Calculated properties

crystal	symmetry	case	functional	result	experiment
CdZn3Te4	P-4m2	+1.6% isotropic strain within the (001) plane	r2SCAN	softest optical mode frequency at q = 0 (negative if unstable) 39.14 cm-1; ⟨ε∞⟩ 7.836; static refractive index n(0) averaged over directions 2.799	-
Fr2ZnF5	P4/mmm	-	PBEsol	softest optical mode frequency at q = 0 (negative if unstable) 41.00 cm-1	-
Mg2LaZn2	I4/mmm	-3% (110) biaxial strain, out-of-plane dimension fixed	PBEsol	softest optical mode frequency at q = 0 (negative if unstable) 100.8 cm-1	-
LaCuCdAs2	P3m1	-	vdW-DF2	softest optical mode frequency at q = 0 (negative if unstable) 50.34 cm-1	-
LiCdPO4	I-4	-	PBEsol	softest optical mode frequency at q = 0 (negative if unstable) 128.8 cm-1; ⟨ε∞⟩ 2.832; static refractive index n(0) averaged over directions 1.683; ne − no 0.014	-
cubic BaFeO3	Pm-3m	at 6 GPa	PET-OMat-S (machine-learned potential)	softest optical mode frequency at q = 0 (negative if unstable) 182.7 cm-1	-
Co3Si2	R-3m	-	PBEsol	softest optical mode frequency at q = 0 (negative if unstable) 79.37 cm-1	-
Sc4As3S	Cmmm	+2% isotropic strain within the (001) plane	HSE06	softest optical mode frequency at q = 0 (negative if unstable) 110.1 cm-1	-
Ta2Ti3Ir	R-3m	-	r2SCAN	softest optical mode frequency at q = 0 (negative if unstable) 90.62 cm-1	-
In2O3	Pbcn	-0.75% uniaxial strain parallel to [010]	r2SCAN	softest optical mode frequency at q = 0 (negative if unstable) 95.41 cm-1; ⟨ε∞⟩ 4.665; static refractive index n(0) averaged over directions 2.160	unstrained In2O3 (Ia-3): electronic permittivity = 3.95, refractive index = 2.043 (single crystal, at 800 nm)
Ag10InSn	C2/m	-1.5% isotropic strain within the (001) plane	PET-OMat-S (machine-learned potential)	softest optical mode frequency at q = 0 (negative if unstable) 55.71 cm-1	-
Hf4AuAsO2	P-6m2	-	MACE-MPA-0 (machine-learned potential)	softest optical mode frequency at q = 0 (negative if unstable) 40.53 cm-1	-